monoclinic Mo₂Re₂S₅Se₂Te (Pm, no. 6) / r2SCAN+rVV10+SOC (remark: doubtful: it includes the strain energy of another functional's geometry) / formation energy from the elements -0.6 eV per atom
rhombohedral La₂Mg₃Zn₃ (R3m, no. 160) / DFT-r2SCAN / formation energy from the elements -0.3 eV per atom
Y0.667Sc5.333WO12 (R-3), random alloy / DFT-r2SCAN / formation energy from the elements -3.6 eV per atom
rhombohedral Hg₃S₅Zn₂ (R3m, no. 160) / GAM / formation energy from the elements -0.2 eV per atom